Simulation summary

hexagonal SnCoZr (space group #189) by r²SCAN -> unit-cell volume (9 atoms) 158.8 Å³, volume per atom 17.64 Å³
orthorhombic IrMg2Ba (space group #63) by r²SCAN -> cell volume V 417.0 Å³, number of atoms in the cell 16
tetragonal Rh2AcSi2 (space group #139) by r²SCAN -> cell volume (Z = 2) 189.4 Å³
orthorhombic S (space group #20) by HSE06+D3 -> cell volume V 224.4 Å³, number of atoms in the cell 8, volume per atom 28.06 Å³
tetragonal AgLuSe2 (space group #113) by r²SCAN+D4 -> cell volume (Z = 2) 185.4 Å³
CdGeP2 chalcopyrite by SCAN0 -> cell volume V (Z = 4) 353.0 Å³, volume per atom 22.06 Å³
hexagonal Pt3Yb5 (space group #193) by r²SCAN -> cell volume V (Z = 2) 377.0 Å³, volume per atom 23.56 Å³
LaLuCO (space group R3m) by MACE-MPA-0 (machine-learned potential) -> volume of the conventional unit cell (hexagonal axes, Z = 3) 197.0 Å³, volume per atom 16.42 Å³